Calculations on intermetallic CoPdAl₂ (space group No. 123) with r²SCAN with spin–orbit coupling yield a m_orb(Pd) for M ∥ c of 0.006 μ_B, a m_L(Co) with spins along the a direction of 0.039 μ_B and a m_L(Pd) with spins along the a direction of 0.001 μ_B.
Calculations on CsLiPbCl₄ (cesium lithium lead chloride) (space group No. 11) with r²SCAN+rVV10 yield a b-axis hole effective mass of 1.7 m_e, a m_h* (11° from c*) of 3.4 m_e and an effective mass of holes at 11° to the a-axis of 6.0 m_e.
Calculations on intermetallic Au₂CuIn (space group No. 123) with r²SCAN+SOC (remark: doubtful: it includes the strain energy of another functional's geometry) yield an energy difference ΔE with respect to the Pmmn phase of 33.14 meV atom⁻¹.
Calculations on ZnTe (110)/cubic ZrO₂ (110), fit 2 with r²SCAN+rVV10 yield an ideal work of separation of 0.574 J m⁻², a shortest nearest-neighbour distance across the interface of 1.87 Å and a potential step due to the interface dipole of 1.26 eV.
With r²SCAN+rVV10 shifted to the HSE06 gap, we obtain for Y6NiI10 (space group P-1) a theoretical offset of the absorption onset above the band gap of 0.12 eV, a direct-transition absorption onset at α = 10 × 10⁴ cm⁻¹ of 1.18 eV, a direct absorption coefficient at 589 nm of 1.6 per μm and a limiting efficiency of a 0.5-micrometre-thick solar cell based on the direct absorption spectrum of 25.5 %.
Calculations on benitoite-type BaSi₄O₉ with r²SCAN yield a Pugh ratio (K/G) of 1.80, a longitudinal elastic wave velocity (v_l) of 8.21 km/s, a speed of sound (transverse waves) of 4.64 km/s, a mean acoustic wave velocity of 5.16 km/s, a Debye characteristic temperature of 665 K and a lower limit of lattice thermal conductivity of 1.8 W/mK.
Calculations on Mg₅VN₅ (magnesium vanadium nitride) (space group No. 57) with r²SCAN yield a theoretical bandgap of 2.48 eV.
Calculations on a Si_Sb center in double perovskite Ca₂ScSbO₆ with HSE06 yield a charge-state transition level (0/-) referenced to the VBM of 1.29 eV and a charge-state transition level (0/-) under the CBM of 4.49 eV.
Calculations on EuMoON₂ (space group No. 1) with HSE06 yield a theoretical bandgap of 0.00 eV.
With r²SCAN+U+rVV10, we obtain for MgNiCo5O12 (space group P1) a largest local spin moment inside an integration sphere of 1.03 μ_B.
With r²SCAN+D3(BJ)-ATM, we obtain for LaScSe2O2 (space group Aea2) a volume per atom of 18.5 A^3/atom.
With r²SCAN, we obtain for IrPTe (space group No. 29) a B_0 of 164 GPa.
Calculations on holes in the valence band of La₃RuI₃ (lanthanum ruthenium iodide) (space group No. 11) with r²SCAN with spin–orbit coupling (remark: The undoped crystal's own electrons and holes change the coefficient by 10 μV/K or more up to 10²⁰ per cm³ at 300 K, up to 10²⁰ at 600 K and up to 10²¹ at 900 K, and the second set's often at heavier doping and lower temperature too. Those values hang on the overlap, and on giving electrons and holes the same relaxation time. r2SCAN can close a real gap. HSE06 gives these bands a gap of 0.14 eV) yield a Seebeck coefficient at 600 K and a carrier concentration of 1e+18 cm⁻³ of 19 μV K⁻¹, a Seebeck coefficient at 600 K and a carrier concentration of 1e+19 cm⁻³ of 21 μV K⁻¹, a Seebeck coefficient at 600 K and a carrier concentration of 1e+20 cm⁻³ of 41 μV K⁻¹ and a Seebeck coefficient at 600 K and a carrier concentration of 1e+21 cm⁻³ of 52 μV K⁻¹.
With r²SCAN+rVV10, we obtain for Ca3EuBi2O (space group I4mm) a hole effective mass in the ab plane of 9.1 m_e.
With HSE06 with spin–orbit coupling, we obtain for holes in the valence band of LiCdBO₃ (space group No. 2) a peak thermoelectric power factor per relaxation time at 300 K of 23 ×10¹⁰ W/(m K² s), a peak thermoelectric power factor per relaxation time at 600 K of 27 ×10¹⁰ W/(m K² s) and a peak thermoelectric power factor per relaxation time at 900 K of 26 ×10¹⁰ W/(m K² s).
Calculations on PtSe (platinum selenide) (space group No. 131) with HSE06 yield a theoretical direct band gap of 1.32 eV, a density of 10.53 g/cm^3 and an energy relative to competing phases of -58 meV atom⁻¹.
With r²SCAN with spin–orbit coupling, we obtain for holes in the valence band of Ag₂ZnIn₂S₅ (silver zinc indium sulfide) (space group No. 8) (remark: The undoped crystal's own electrons and holes change the coefficient by 10 μV/K or more up to 10¹⁸ per cm³ at 600 K and up to 10¹⁹ at 900 K, and the second set's often at heavier doping and lower temperature too. Those values, of which some even have their sign reversed, hang on the gap, and on giving electrons and holes the same relaxation time. r2SCAN usually makes a gap too narrow. HSE06 gives these bands a gap of 1.25 eV) a Seebeck coefficient at 600 K and a carrier concentration of 1e+18 cm⁻³ of 558 μV K⁻¹, a Seebeck coefficient at 600 K and a carrier concentration of 1e+19 cm⁻³ of 402 μV K⁻¹, a Seebeck coefficient at 600 K and a carrier concentration of 1e+20 cm⁻³ of 207 μV K⁻¹ and a Seebeck coefficient at 600 K and a carrier concentration of 1e+21 cm⁻³ of 50 μV K⁻¹.
Calculations on C19H12F5NO2S (space group P-1) with r²SCAN+rVV10 yield a nitrogen electric field gradient (V_zz) of -9.82 ×10²¹ V/m², an EFG asymmetry (N) of 0.35, a magnitude of the N quadrupole coupling constant of 4.85 MHz, a highest-frequency N NQR line of 4.06 MHz, a sulfur electric field gradient (V_zz) of 5.12 ×10²¹ V/m² and an EFG asymmetry (S) of 0.25.
With r²SCAN, we obtain for BaCd(SO4)2 (space group C2/m) an average Bader volume of Ba of 25.3 Å³, an average Bader volume of Cd of 14.3 Å³, an average Bader volume of S of 3.6 Å³ and an average Bader volume of O of 16.2 Å³.
With r²SCAN, we obtain for Ta2CuP (space group P21/m) a mean imaginary dielectric constant ε₂ due to interband transitions at wavelengths of 800 to 2500 nm of 41.
With r²SCAN, we obtain for Ru₅Ge (ruthenium germanide) (space group No. 10) (uniaxial [010] strain of +2%) a DOS within ~0.2 eV of E_F of 1.028 states/eV per atom, a strain energy of 4.002 meV atom⁻¹ and a uniaxial stress (+ tensile, − compressive) of 4.832 GPa.
Calculations on CoInTeO₆ (space group No. 149) with r²SCAN (remark: signs depend on the cell's orientation) yield a second harmonic generation (SHG) coefficient d22 of -6.32 pm/V.
With r²SCAN+rVV10, we obtain for Ba2InAlTe5 (space group Cmc21) (at 300 K) an ω at 50% κ_ph accumulation (100 nm grains) of 37 cm-1 and an ω at 90% κ_ph accumulation (100 nm grains) of 114 cm-1.
With r²SCAN+rVV10, we obtain for CsNpBr₆ (cesium neptunium bromide) (space group No. 15) a Np–Br nearest-neighbor distance of 2.68 Å and a Cs–Br nearest-neighbor distance of 3.74 Å.